{"compound": "Ca3Pd6SnPb2", "space_group": "Immm", "method": "BEEF-vdW", "remark": "doubtful: it includes the strain energy of another functional's geometry", "mixing energy relative to CaPd2Sn and CaPd2Pb in the R-3m structure [meV atom⁻¹]": -8.366}